First-principles data

BiCrBPTe₆ [No. 1] by r2SCAN+rVV10 -> volume per atom 29.0 A^3/atom
TiBr₂Cl [No. 38] by rev-vdW-DF2 -> formation energy from the elements -1.61 eV per atom
K₄La₃BiO₈ [No. 166] by r2SCAN shifted to the HSE06 gap + spin-orbit coupling -> RI at 589 nm (polarization ⊥ c) 2.09, nc(589 nm) 1.94
scheelite SrWO₄, substitutional Nd on the Sr site (Nd_Sr), in the growth limit that most favours this defect by r2SCAN with HSE06 band edges (remark: further charges may be stable) -> defect formation energy with EF halfway between the VBM and CBM -1.12 eV
MnCoNiMg [F-43m] by r²SCAN -> softest optical mode frequency at q = 0 (negative if unstable) 185.7 cm-1
K₂SnO₃ [No. 62] by r²SCAN -> r.m.s. amplitude of vibration of oxygen parallel to the a axis at 298 K 0.114 angstrom, rms displacement of O along the b axis at 298 K 0.121 angstrom, root-mean-square displacement of oxygen along the c axis at 298 K 0.141 angstrom
Mo₂Co₃Ir₃ [No. 187] by r²SCAN -> cobalt site moment 1.51 Bohr magnetons, iridium site moment 0.03 Bohr magnetons
MgS [F-43m], Sc on Mg's site, in the growth that favours it most by r2SCAN with HSE06 band edges (remark: further charges may be stable) -> defect formation energy with EF halfway between the VBM and CBM 0.05 eV
γ-GaSe [No. 160], substitutional I on the Se site (I_Se), under growth conditions most conducive to the defect, on the 3a site at (0, 0, 0.29) by r2SCAN+rVV10 with HSE06 band edges -> defect formation energy ΔHD,q (q = +1, EF = EV) 0.51 eV, defect formation energy ΔHD,q (q = 0, EF = EV) 1.78 eV, defect formation energy ΔHD,q (q = -1, EF = EV) 3.06 eV
MgTi₆S₁₂ [No. 12] by r²SCAN -> theoretical E_gap 0.00 eV
FrK₂H₃ [No. 164] by r2SCAN+rVV10 -> electron DOS effective mass 1.3 m_0, NC (300 K) 3.7e+19 cm^-3, gap to the next-higher conduction band 1.33 eV, hole effective mass mh* 0.87 m_0, hole DOS effective mass 1.0 m_0, effective density of states at the valence band edge at 300 K 2.6e+19 cm^-3
BaCa₃Mg₈ [No. 160] by r²SCAN -> avg. Bader charge (Ba) 0.87 e, avg. Bader charge (Ca) 1.25 e, avg. Bader charge (Mg) -0.58 e
KFeSe2 [C2/c] by r2SCAN+rVV10 -> E(VB) − E(VB−1) in the spin channel of the valence-band maximum 0.29 eV
BaHfAsPO₈ [No. 8], ε_biax = +2.4% in the (100) plane, all other strains zero by mBJ (remark: doubtful) -> hole conductivity effective mass (directional harmonic mean) 5.927 m_0
Pd2HfGa [Pmmn] by r²SCAN -> unscreened free-electron (Drude) plasma energy 3.56 eV, unscreened plasma energy (minimum over polarisation directions) 3.42 eV, energy of the lowest plasmon mode 13.56 eV, solar absorptance αs (opaque) 48 %, daylight transmittance of a 10 nm film 22 %, hyperbolic spectral bandwidth Δ(ħω) 0.00 eV
SrMgTi₂N₄ [No. 99] by MACE-MPA-0+D3(BJ) (machine-learned potential) -> volume per atom 13.4 A^3/atom
Ba₄GaO [No. 11] by r²SCAN -> modulus of the oxygen nuclear quadrupole coupling e²Qq/h 1.05 MHz, highest NQR transition frequency for O 0.282 MHz
Ca₂HgI₄ [No. 166], substitutional Zn on the Hg site (Zn_Hg), 1 in every 4 substituted by rVV10 -> average distance from the dopant site to its 6 nearest neighbors 3.620 angstrom, atomic volume change ΔΩ/Ω0 1.378 %
YCu₃Te₃ [No. 148] by r2SCAN+rVV10 -> D_calc 6.71 g cm⁻³, formation energy ΔEcp relative to the most competing phases 44 meV/atom, atomization energy per atom 4.06 eV per atom; vs observed: YCu3Te3 (trigonal, P-3): density 6.4 g/cm³ (pycnometric)
low cordierite Mg₂Al₄Si₅O₁₈, antisite Mg on the Al sublattice (Mg_Al), Wyckoff site 8k, x = 0.25, y = 0.25, z = 0.25, growth conditions minimizing the defect formation energy by r2SCAN with HSE06 band edges (remark: further charges may be stable) -> defect formation energy with EF halfway between the VBM and CBM 0.43 eV
Li2SnWN4 [Pmn21] by r²SCAN -> D_calc 6.05 g cm⁻³, atomization energy per atom 4.72 eV per atom
CuAu₂F₈ [No. 14] by r2SCAN+U -> average QTAIM atomic volume of Cu 9.0 Å3, average QTAIM atomic volume of Au 17.0 Å3, average QTAIM atomic volume of F 13.5 Å3
La₃ZnO₆ [No. 36] by r2SCAN+SOC -> density of states within about 0.4 eV of the Fermi energy 0.891 states/eV per atom
amorphous InGaZnO (atomic ratio In:Ga:Zn:O = 14.3:14.3:14.3:57.1), substitutional As on the In site (As_In), mean across sites by HSE06 (remark: this method failed its lab check; a learned potential made the glass) -> charge-state transition level (+1/0) referenced to the VBM 1.39 eV, charge-state transition level (+1/0) under the CBM 1.31 eV, charge-state transition level (+2/0) referenced to the VBM 1.98 eV, charge-state transition level (+2/0) under the CBM 0.71 eV